DFT results

According to r²SCAN+rVV10, Ca5BiP2 (space group I4/mcm, no. 140) has an electrons outside the atoms per formula unit of 0.42. At the r2SCAN meta-GGA level, Sc5Bi2 (space group Cmcm, no. 63) shows an electrons outside the atoms per formula unit of 0.43.